Computed values

Within PBEsol, CoRhSi4 (space group P4/mmm) (remark: doubtful: the cell and its end members may not have kept one structure) is found to have an energy of mixing from CoSi2 and RhSi2 in the Fm-3m structure of -2.425 meV/atom.